Computed values

- Rb2LiAlF6 (P-3m1, no. 164), -2% biaxial strain in the (11-20) plane: HSE06+BSE binding energy of the lowest direct exciton 1.651 eV, refractive index at 589 nm with excitons 1.463
- TiOF2 (C2/c, no. 15): HSE06+BSE binding energy of the lowest direct exciton 0.917 eV, energy of the lowest bright exciton 3.012 eV, refractive index at 589 nm with excitons 2.451